Simulation summary

crystal	symmetry	case	functional	result
Y2B3C2	Cmmm, no. 65	-	isotropic Eliashberg theory in r²SCAN	isotropic Eliashberg T_c 3.6 K
TiPd3Zn2H	P4/mmm, no. 123	-	PBEsol with the coupling to phonons	γ 9.17 mJ/(mol K²)
MgMnSeS	P4/nmm, no. 129	-	DFT (r2SCAN)	volume per atom 18.9 Å^3/atom
GdPt3Si	P4mm, no. 99	-	DFT (PBE)	maximum atomic magnetic moment μ_max 6.93 Bohr magnetons; magnetisation μ_0M 0.00 T; absolute DOS spin polarization at E_F 0.0 %; E(lowest non-FM order) − E(FM) -3 meV per magnetic atom
RbIn2SbO6	P1, no. 1	-	PBEsol, harmonic	lowest zone-centre optic phonon wavenumber calculated with PBEsol (negative when imaginary) 39 cm⁻¹; GGA-PBEsol frequency of the top Gamma-point phonon excluding the LO shift 582 cm⁻¹; lowest cell-doubling zone-boundary phonon frequency from PBEsol (imaginary frequencies given as negative) 15 cm⁻¹; most negative imaginary-mode wavenumber calculated with the PBEsol functional (0 if none) 0 cm⁻¹; maximum phonon frequency (PBEsol) 595 cm⁻¹; PBEsol mean phonon frequency ⟨ω⟩ 317 cm⁻¹
HfTi2N3Br3	Pmmn, no. 59	gap: HSE06, wavelength: 589, thickness: 500	an independent-particle absorption spectrum (r²SCAN+D3, shifted to HSE06's gap)	calculated offset of the absorption edge above E_g 0.04 eV; polarization anisotropy of the absorption onset 1.79 eV; absorption coefficient at 589 nm 4.95 per μm; maximum theoretical power conversion efficiency (PCE) of a solar absorber layer 500 nm thick 28.8 %
PbAs2O6	P-31m, no. 162	-	hybrid DFT (HSE06)	calculated band gap 3.84 eV
(NO2)CoNF4	P2/m	-	r²SCAN+U+rVV10	density 2.62 g/cm^3; energy above the convex hull of competing phases 7 meV atom⁻¹